Simulation summary

| compound | space group | case | method | remark | result | experiment |
|---|---|---|---|---|---|---|
| Y2BiIrO8 | Cmmm, #65 | - | DFT (r2SCAN) | - | E(VB) − E(VB−1) in the spin channel of the valence-band maximum 0.06 eV | - |
| Ga4Se3S | P63mc | -1.2% biaxial strain in the (0001) plane | r2SCAN+D3(BJ) | - | lowest optical phonon frequency at Γ (imaginary shown as negative) 12.35 cm⁻¹ | - |
| MnNiSn | P63/mmc | - | PBEsol+DMFT | - | largest paramagnetic-state d-shell local moment at long times 3.233 μ_B; largest instantaneous d-shell magnetic moment 3.441 μ_B | - |
| CaY3Se4 | Cmmm, #65 | - | DFT (r2SCAN) | - | electric field gradient Vzz at Ca 0.05 ×10²¹ V/m²; asymmetry parameter of the electric field gradient at Ca 0.59; unsigned quadrupole coupling constant (QCC) of Ca 0.049 MHz; highest Ca NQR frequency 0.010 MHz | - |
| H dissolved in Co (hcp) at 550 K | - | - | DFT (r2SCAN) | - | free energy of grain boundary segregation 0.185 eV; solute segregation energy at the strongest trapping site 0.166 eV; solute misfit volume 3.734 Å3 | - |
| NbZnCu4 | F-43m | - | DFT-PBEsol | - | D(E) averaged from about 0.2 eV below to about 0.2 eV above EF 0.843 states/eV per atom; isotropic shear modulus μ (Hill approximation) 61.58 GPa; aggregate Young's modulus Y (VRH) 164.6 GPa; single-crystal elastic constant C11 221.4 GPa; single-crystal elastic constant C12 141.1 GPa; single-crystal elastic constant C44 82.00 GPa | - |
| MoO3 | P63/m, #176 | - | DFT (r2SCAN) | without LO-TO splitting | maximum zone-center phonon frequency (no LO-TO splitting) 1046 cm⁻¹ | MoO3 (α, orthorhombic, Pnma): highest zone-centre phonon = 995 cm⁻¹ (powder, Raman-active modes only, Raman scattering) |
| KSc5Po8 | C2/m | - | r2SCAN+rVV10 | - | NN Sc–Po separation 2.93 Å; NN K–Po separation 3.90 Å | - |